Simulation summary

NiTeO3 (Pnma) was studied in r2SCAN+U (remark: without LO-TO splitting), where its highest Γ-point phonon frequency equals 696 cm^-1.

Within r2SCAN, orthorhombic LaAuO3 (Pbcm, orthorhombic) (at 300 kelvin) is found to have a phonon frequency below which 50% of the heat is carried for a grain size of 100 nm of 68 cm^-1 and a phonon frequency below which 90% of the heat is carried for a grain size of 100 nm of 152 cm^-1.

tetragonal Rb2CaCl2I2 (I4/mmm, tetragonal) (pressurized to 3 GPa) was studied in r2SCAN, where its average volume per atom equals 33.8 Å³ per atom.

Electrons in Ca2Ta2O7 (Cmc21) was studied in r2SCAN + SOC, where its peak τ-scaled power factor σS²/τ at 300 K equals 4.3 ×10¹⁰ W/(m K² s), its peak τ-scaled power factor σS²/τ at 600 K equals 8.7 ×10¹⁰ W/(m K² s) and its peak τ-scaled power factor σS²/τ at 900 K equals 13 ×10¹⁰ W/(m K² s).

Within r2SCAN+rVV10 with HSE06 band edges, a v_Mg center in pyrite-type magnesium ditelluride (growth conditions giving the lowest defect formation energy) (remark: further charges may be stable) is found to have a defect formation energy at the valence band maximum (q = +2) of 2.43 eV, a defect formation energy at the valence band maximum (q = 0) of 1.89 eV, a defect formation energy at the valence band maximum (q = -1) of 2.15 eV and a defect formation energy at the valence band maximum (q = -2) of 2.62 eV.

a hexagonal GaN(10-10)/hexagonal ZnO(10-10) junction was studied in r2SCAN+rVV10, where its work of separation equals 3.27 J m⁻², its closest atomic contact across the interface equals 1.92 Å and its interfacial dipole equals 0.168 eV.

Within r2SCAN, NbPd4Cu5 (P-1) is found to have a zz component of the Nb electric-field-gradient tensor in its principal axis system of 3.64 ×10²¹ V/m², a niobium electric field gradient (EFG) asymmetry parameter of 0.91, a Nb quadrupolar coupling magnitude of 28.2 MHz and a position of the highest-frequency peak in the niobium NQR spectrum of 4.37 MHz.

A H_i center in tetragonal Zr3TiO8 (I-42m, tetragonal) was studied in DD-RSH-CAM, where its charge-state transition level (0/1+) referenced to the VBM equals 4.23 eV and its charge-state transition level (1−/0) referenced to the VBM equals 5.26 eV.

Within EAM (force field), tetragonal FePt5 (P4/mmm, tetragonal) is found to have an average volume per atom of 14.3 Å³ per atom.

orthorhombic La3YTe6 (Pnnm, orthorhombic) was studied in HSE06, where its theoretical VBM–CBM gap equals 0.49 eV.

A v_O center in monoclinic tantalum pentoxide (Cm, monoclinic) (2a site at x = 0.32, y = 0, z = 0.16, growth conditions giving the lowest defect formation energy) was studied in r2SCAN with HSE06 band edges (remark: further charges may be stable), where its defect formation energy at the valence band maximum (q = +2) equals -5.15 eV and its defect formation energy at the valence band maximum (q = 0) equals 2.49 eV.

monoclinic NiRh6Pt (C2/m, monoclinic) was studied in r2SCAN, where its max. atomic-sphere spin moment m_s equals 0.94 Bohr magnetons.

Within r2SCAN+U, AgCoF3 (P-1) is found to have a d_NN(Co–F) of 2.03 Å and a d_NN(Ag–F) of 2.39 Å.

orthorhombic Y2Al3Sn4 (Cmce, orthorhombic) was studied in r2SCAN, where its bulk modulus B equals 66 GPa.

hexagonal Mn3CrO8 (P63mc, hexagonal) was studied in r2SCAN+U, where its manganese site moment equals 2.67 Bohr magnetons and its chromium site moment equals 1.81 Bohr magnetons.

Within r2SCAN, monoclinic K2Tl3OsO6 (C2/m, monoclinic) is found to have a mean atomic spin moment of osmium including its induced spin density of 0.99 Bohr magnetons.